Compound  Space group  Case  Functional  Remark  Result
SrZrSi3O9  P-6c2  holes  r2SCAN+SOC  -  Seebeck coefficient at 900 K (doping 1e+18 per cm³) 797 μV/K; Seebeck coefficient at 900 K (doping 1e+19 per cm³) 599 μV/K; Seebeck coefficient at 900 K (doping 1e+20 per cm³) 400 μV/K; Seebeck coefficient at 900 K (doping 1e+21 per cm³) 201 μV/K
CuAlTe2  Pm  conduction-band electrons  r2SCAN+SOC  The undoped crystal's own electrons and holes change the coefficient by 10 μV/K or more up to 10¹⁸ per cm³ at 900 K, and the second set's often at heavier doping and lower temperature too. Those values hang on the gap, and on giving electrons and holes the same relaxation time. r2SCAN usually makes a gap too narrow. HSE06 gives these bands a gap of 1.30 eV  Seebeck coefficient at 900 K (doping 1e+18 per cm³) -593 μV/K; Seebeck coefficient at 900 K (doping 1e+19 per cm³) -437 μV/K; Seebeck coefficient at 900 K (doping 1e+20 per cm³) -248 μV/K; Seebeck coefficient at 900 K (doping 1e+21 per cm³) -109 μV/K
Au2O(SeO3)2  Pba2  conduction-band electrons  r2SCAN+SOC  -  Seebeck coefficient at 900 K (doping 1e+18 per cm³) -677 μV/K; Seebeck coefficient at 900 K (doping 1e+19 per cm³) -480 μV/K; Seebeck coefficient at 900 K (doping 1e+20 per cm³) -286 μV/K; Seebeck coefficient at 900 K (doping 1e+21 per cm³) -120 μV/K
TlH2PO4  P21/c  conduction-band electrons  HSE06+SOC  -  Seebeck coefficient at 900 K (doping 1e+18 per cm³) -687 μV/K; Seebeck coefficient at 900 K (doping 1e+19 per cm³) -488 μV/K; Seebeck coefficient at 900 K (doping 1e+20 per cm³) -291 μV/K; Seebeck coefficient at 900 K (doping 1e+21 per cm³) -109 μV/K
chalcopyrite ZnGeAs2  -  holes  HSE06+SOC  -  Seebeck coefficient at 900 K (doping 1e+18 per cm³) 602 μV/K; Seebeck coefficient at 900 K (doping 1e+19 per cm³) 412 μV/K; Seebeck coefficient at 900 K (doping 1e+20 per cm³) 231 μV/K; Seebeck coefficient at 900 K (doping 1e+21 per cm³) 99 μV/K
Ag2SnTeS2  Cmc21  conduction-band electrons  r2SCAN+SOC  The undoped crystal's own electrons and holes change the coefficient by 10 μV/K or more up to 10¹⁸ per cm³ at 900 K, and the second set's often at heavier doping and lower temperature too. Those values hang on the gap, and on giving electrons and holes the same relaxation time. r2SCAN usually makes a gap too narrow. HSE06 gives these bands a gap of 1.06 eV  Seebeck coefficient at 900 K (doping 1e+18 per cm³) -243 μV/K; Seebeck coefficient at 900 K (doping 1e+19 per cm³) -198 μV/K; Seebeck coefficient at 900 K (doping 1e+20 per cm³) -100 μV/K
B20 PtAl  P213  conduction-band electrons  r2SCAN+SOC  The undoped crystal's own electrons and holes change the coefficient by 10 μV/K or more up to 10²¹ per cm³ at 300 K, up to 10²¹ at 600 K and up to 10²¹ at 900 K, and the second set's often at heavier doping and lower temperature too. Those values, of which some even have their sign reversed, hang on the overlap, and on giving electrons and holes the same relaxation time. HSE06 gives these bands no gap  Seebeck coefficient at 900 K (doping 1e+18 per cm³) 40 μV/K; Seebeck coefficient at 900 K (doping 1e+19 per cm³) 40 μV/K; Seebeck coefficient at 900 K (doping 1e+20 per cm³) 38 μV/K; Seebeck coefficient at 900 K (doping 1e+21 per cm³) 8 μV/K
Ag2GeTe2S  Cmc21  conduction-band electrons  r2SCAN+SOC  The undoped crystal's own electrons and holes change the coefficient by 10 μV/K or more up to 10¹⁹ per cm³ at 600 K and up to 10²⁰ at 900 K, and the second set's often at heavier doping and lower temperature too. Those values hang on the gap, and on giving electrons and holes the same relaxation time. r2SCAN usually makes a gap too narrow. HSE06 gives these bands a gap of 0.62 eV  Seebeck coefficient at 900 K (doping 1e+18 per cm³) -61 μV/K; Seebeck coefficient at 900 K (doping 1e+19 per cm³) -106 μV/K; Seebeck coefficient at 900 K (doping 1e+20 per cm³) -197 μV/K; Seebeck coefficient at 900 K (doping 1e+21 per cm³) -99 μV/K
ZrSe2S  P21/m  holes  HSE06+SOC  -  Seebeck coefficient at 900 K (doping 1e+18 per cm³) 653 μV/K; Seebeck coefficient at 900 K (doping 1e+19 per cm³) 573 μV/K; Seebeck coefficient at 900 K (doping 1e+20 per cm³) 376 μV/K; Seebeck coefficient at 900 K (doping 1e+21 per cm³) 182 μV/K
BaY2S4  Pnma  conduction-band electrons  r2SCAN+SOC  -  Seebeck coefficient at 900 K (doping 1e+18 per cm³) -572 μV/K; Seebeck coefficient at 900 K (doping 1e+19 per cm³) -375 μV/K; Seebeck coefficient at 900 K (doping 1e+20 per cm³) -186 μV/K; Seebeck coefficient at 900 K (doping 1e+21 per cm³) -56 μV/K
Cu4SnP10  R3m  electrons  HSE06+SOC  -  Seebeck coefficient at 900 K (doping 1e+18 per cm³) -575 μV/K; Seebeck coefficient at 900 K (doping 1e+19 per cm³) -388 μV/K; Seebeck coefficient at 900 K (doping 1e+20 per cm³) -218 μV/K; Seebeck coefficient at 900 K (doping 1e+21 per cm³) -89 μV/K
GeSiS3  P21/c  conduction-band electrons  r2SCAN+SOC  -  Seebeck coefficient at 900 K (doping 1e+18 per cm³) -585 μV/K; Seebeck coefficient at 900 K (doping 1e+19 per cm³) -388 μV/K; Seebeck coefficient at 900 K (doping 1e+20 per cm³) -202 μV/K; Seebeck coefficient at 900 K (doping 1e+21 per cm³) -61 μV/K
Na2Sn(OH)6  R-3  holes  r2SCAN+SOC  The holes are so heavy that they may hop rather than move in bands, which the calculation assumes  Seebeck coefficient at 900 K (doping 1e+18 per cm³) 863 μV/K; Seebeck coefficient at 900 K (doping 1e+19 per cm³) 665 μV/K; Seebeck coefficient at 900 K (doping 1e+20 per cm³) 466 μV/K; Seebeck coefficient at 900 K (doping 1e+21 per cm³) 267 μV/K
AgInW2O8  P2/c  conduction-band electrons  r2SCAN+SOC  -  Seebeck coefficient at 900 K (doping 1e+18 per cm³) -817 μV/K; Seebeck coefficient at 900 K (doping 1e+19 per cm³) -618 μV/K; Seebeck coefficient at 900 K (doping 1e+20 per cm³) -420 μV/K; Seebeck coefficient at 900 K (doping 1e+21 per cm³) -220 μV/K
La3Y13O24  C2  electrons  r2SCAN+SOC  -  Seebeck coefficient at 900 K (doping 1e+18 per cm³) -577 μV/K; Seebeck coefficient at 900 K (doping 1e+19 per cm³) -379 μV/K; Seebeck coefficient at 900 K (doping 1e+20 per cm³) -189 μV/K; Seebeck coefficient at 900 K (doping 1e+21 per cm³) -23 μV/K
InSe3  P1  conduction-band electrons  r2SCAN+SOC  The undoped crystal's own electrons and holes change the coefficient by 10 μV/K or more up to 10¹⁸ per cm³ at 900 K, and the second set's often at heavier doping and lower temperature too. Those values hang on the gap, and on giving electrons and holes the same relaxation time. r2SCAN usually makes a gap too narrow. HSE06 gives these bands a gap of 1.40 eV  Seebeck coefficient at 900 K (doping 1e+18 per cm³) -468 μV/K; Seebeck coefficient at 900 K (doping 1e+19 per cm³) -423 μV/K; Seebeck coefficient at 900 K (doping 1e+20 per cm³) -235 μV/K; Seebeck coefficient at 900 K (doping 1e+21 per cm³) -73 μV/K